Crystal	Symmetry	Method	Result
tetragonal Na$_2$Ti$_2$As$_2$O	I4/mmm, #139	DFT-r2SCAN	rms thermal displacement of O atoms parallel to c at 298 K 0.127 Å; 298 K rms displacement ⟨u_⊥c²⟩^(1/2) of oxygen atoms 0.068 Å
MgMoN2	P63/mmc	DFT-r2SCAN	ρ$_{calc}$ 6.39 g/cm^3; E$_{compound}$ − E$_{competing}$ phases -222 meV per atom; E$_{coh}$ 5.30 eV per atom